DFT results

Zn2SeS in P3m1, No. 156 by DFT (r2SCAN) => band edge's slope at 300 K (valence edge at a fixed lattice) 0.20 meV/K, band edge's zero point shift (valence edge at a fixed lattice) 43 meV, band edge's shift at 300 K (valence edge at a fixed lattice) 86 meV
amorphous SiO2, Mo on Si's site by hybrid DFT (HSE06) (remark: this method failed its lab check; a learned potential made the glass; HSE06 spreads holes too much in silica) => standard deviation over sites of the transition level above valence band (+2/+1) 0.33 eV, standard deviation over sites of the transition level above valence band (+1/0) 0.10 eV, standard deviation over sites of the transition level above valence band (0/-1) 0.17 eV
CoPdIrO6 in P-31c, No. 163 by hybrid DFT (HSE06) => calculated least direct gap 0.90 eV
K2MgB4N4H20 in I41/a by DFT (r2SCAN) => shear modulus 5.5 GPa, Young's modulus 14.7 GPa, Poisson ratio 0.33, density 1.21 g/cm³, hydrostatic bulk modulus 14.3 GPa, universal anisotropy index 1.4
W2FeB2 in Immm, No. 71, (013) facet by DFT (r2SCAN) => surface energy 3.4 J/m²
Sn4PtS9Se in Cm, sheet, 1 layer by rVV10 (remark: doubtful) => surface electron affinity 5.3 eV
CuAuSn in I4/mmm, No. 139, (001)-plane biaxial strain: +0.5% by DFT (r2SCAN) => volume 18 Å³ per atom
BaTi3Ga5 in P2_1/m, No. 11 by DFT (r2SCAN) => density 5.79 g/cm³, energy above competing phases 58 meV/atom, cohesive energy 3.85 eV/atom, states at Fermi level 0.60 per eV per atom
ZrTi2Pd4Sb4 in I-42m by DFT (r2SCAN) => elastic constant (C11) 157 GPa, elastic constant (C12) 96.2 GPa, elastic constant (C13) 93.6 GPa, elastic constant (C33) 150 GPa, elastic constant (C44) 49.8 GPa, elastic constant (C66) 55.7 GPa
Tb0.5Lu0.5VO4 in I4_1/amd, No. 141, randomly mixed alloy by DFT (r2SCAN) => mixing energy 1.8 meV/atom, interaction parameter 0.044 eV per shared site, density 5.96 g/cm³, volume above Vegard's law 0.0 %
AgBi2CuO2Se2 in P-4m2, No. 115 by HSE06 + SOC => undoped Seebeck coefficient with scattering by density of states (600 K) -669 μV/K, undoped Seebeck coefficient with scattering by density of states (900 K) -442 μV/K
AlTiTaO6 in P42nm, neutral Al vacancy, 36-atom cell by DFT (PBEsol) => net spin moment of the cell 1.029 μB, largest spin moment on one atom 0.091 μB